First-principles data

r²SCAN run on intermetallic Zr6AgAu (No. 139) finished: cell volume per atom = 21.6 Å^3/atom
r²SCAN run on Ag2SiS3 (No. 14) finished: mass per unit volume = 4.38 g cm⁻³, decomposition energy ΔE_d (compound minus competing phases) = 3 meV atom⁻¹, atomisation energy per atom = 3.68 eV atom⁻¹; vs experimental value: density 4.3988 g/cm³ (monoclinic, calculated from X-ray cell)
r2SCAN+U+rVV10 run on thallium manganese titanium chloride TlMnTiCl6 (No. 9) finished: average manganese spin moment with its induced spin polarisation included = 5 μ_B, average titanium spin moment with its induced spin polarisation included = 1 μ_B
r²SCAN run on Al2Ag2Se3S (No. 5) finished: energy above the convex hull = 3 meV atom⁻¹, atomisation energy per atom = 3.71 eV atom⁻¹, mass per unit volume = 4.72 g cm⁻³